First-principles data

r2SCAN + spin-orbit coupling gives rhombohedral BiK2RbBr6 in R3, no. 146 a SOC-induced valence-band spin splitting of 17 meV, a k-linear spin-splitting coefficient of the valence band of 0.12 eV Å, a split-off gap in the conduction band of 1.69 eV, a conduction-electron spin splitting of 42 meV and a conduction-band spin-splitting constant α of 0.19 eV Å.